[r2SCAN shifted to the HSE06 gap] Ba2EuPuO6 (space group P21/c): refractive index n for 589 nm light polarised normal to (001) = 2.06, nb(589 nm) = 2.12, index of refraction along a at a wavelength of 589 nm = 2.15
[r2SCAN+rVV10 shifted to the HSE06 gap] KAg2NbBr8 (space group P-1): refractive index n for 589 nm light polarised at 13° to the c axis = 2.19, principal refractive index at 589 nm (50° from a) = 2.31, principal refractive index at 589 nm (41° from a) = 2.89
[r2SCAN+rVV10 shifted to the HSE06 gap] Bi4Se5S (space group C2/m): refractive index n for 589 nm light polarised at 31° to the c axis = 4.32, nb(589 nm) = 4.60, principal refractive index at 589 nm (16° from a) = 4.71
[r2SCAN shifted to the HSE06 gap] Li2CeAlH8 (space group P-1): principal refractive index at 589 nm (34° from a) = 2.05, refractive index n for 589 nm light polarised at 56° to the c axis = 2.14, index of refraction at 29° to the b-axis for a wavelength of 589 nm = 2.16
[r2SCAN shifted to the HSE06 gap + SOC] BiCuOS (space group P4/nmm): ordinary index no at 589 nm (E ⊥ c) = 3.92, refractive index nc at 589 nm = 3.91
[r2SCAN shifted to the HSE06 gap + SOC] BiGaV2O8 (space group P-3m1): ordinary index no at 589 nm (E ⊥ c) = 2.21, refractive index nc at 589 nm = 2.28
[r2SCAN shifted to the HSE06 gap] lanthanum fluoride (space group Pmmn): index of refraction along a at a wavelength of 589 nm = 1.67, nb(589 nm) = 1.65, refractive index nc at 589 nm = 1.64 [measured: LaF3 (P-3c1): refractive index 1.639 (single crystal, at 325 nm, in the basal plane, 300 K), refractive index 1.597 (at 589 nm, along c)]
[r2SCAN shifted to the HSE06 gap] Rb4K2In2O5 (space group C2/m): principal refractive index at 589 nm (8° from a) = 1.94, nb(589 nm) = 1.94, refractive index at 589 nm nearly normal to the ab plane = 2.33
[r2SCAN+U shifted to the HSE06 gap] BaW2O6 (space group C2/m): refractive index n for 589 nm light polarised at 17° to the c axis = 1.98, nb(589 nm) = 2.36, principal refractive index at 589 nm (20° from a) = 2.68
[r2SCAN+rVV10 shifted to the HSE06 gap] C8H8F4I2N2 (space group P21/c): nb(589 nm) = 1.60, principal refractive index at 589 nm (55° from a) = 1.61, refractive index n for 589 nm light polarised at 27° to the c axis = 1.95
[r2SCAN+rVV10 shifted to the HSE06 gap] C13H15ClN2O (space group P21): nb(589 nm) = 1.59, principal refractive index at 589 nm (25° from a) = 1.97, refractive index n for 589 nm light polarised at 29° to the c axis = 2.08
[r2SCAN+rVV10 shifted to the HSE06 gap] ScTeCl (space group Pmmn): index of refraction along a at a wavelength of 589 nm = 3.08, nb(589 nm) = 3.28, refractive index nc at 589 nm = 2.57